DFT results

Within r2SCAN+rVV10, RbSnF3 (R3m) is found to have a net magnetic moment per formula unit of 0.00 μB.
Within r2SCAN meta-GGA, monoclinic Pa2Fe3Co (#8) (remark: the magnetic order is undecided) is found to have a magnetic moment of 0.00 μB per formula unit.
Within r2SCAN+rVV10, Rb2Li2SeS (P4mm) is found to have a magnetic moment of 0.00 μB per formula unit.
tetragonal Li2BaTiO4 (#121) was studied in r2SCAN meta-GGA, where its net magnetic moment per formula unit equals 0.00 μB.
Within rev-vdW-DF2, monoclinic SbBO3 (#7) is found to have a total magnetic moment of 0.00 μB/formula unit.
Heusler Ni2MnSn (Fm-3m) was studied in rSCAN, where its total spin moment equals 4.35 μB per formula unit.
monoclinic LiAg3Ir2O6 (#12) was studied in DFT (PBEsol), where its net moment equals 1.95 μB/formula unit.
orthorhombic MnSeO4 (#62) was studied in PBE+U, where its magnetic moment equals 0.00 μB per formula unit.
orthorhombic CuTaVS4 (#74) was studied in r2SCAN meta-GGA, where its net magnetic moment equals 0.00 μB per formula unit.
tetragonal MnScVO4 (#91) was studied in r2SCAN meta-GGA (remark: the magnetic order is undecided), where its total spin moment per formula unit equals 3.00 μB.
orthorhombic NiIr5 (#65) was studied in r2SCAN meta-GGA, where its magnetic moment per formula unit equals 1.42 μB.
Within DFT (PBEsol), rhombohedral Cu2RhF6 (#148) (remark: another spin order may be lower) is found to have a magnetic moment of 1.00 μB per formula unit.
Within r2SCAN meta-GGA, trigonal SrIrRhO6 (#162) (remark: another spin order may be lower) is found to have a magnetic moment per formula unit of 1.31 μB.
Within r2SCAN+U, triclinic AlTiO3 (#2) is found to have a magnetic moment of 0.00 μB/formula unit.
Within r2SCAN meta-GGA, tetragonal CsRb4Fe3O6 (#122) (remark: another spin order may be lower) is found to have a magnetic moment of 3.00 μB per formula unit.
Within r2SCAN meta-GGA, orthorhombic V2CrTcNiAlB4 (#25) (remark: the magnetic order is undecided) is found to have a net moment of 1.14 μB per formula unit.